DFT results

Crystal  Space group  Method  Shear elastic modulus [GPa]  Tensile modulus [GPa]  Poisson coefficient  Calculated density [g/cm³]  B [GPa]  Universal anisotropy factor A_U
La4Ge3  I-43d  r2SCAN  30.3  76.1  0.25  6.19  51.8  0.16
SrMg4Au5  P4/mmm  r2SCAN  28.1  75.4  0.34  10.1  77.9  1.5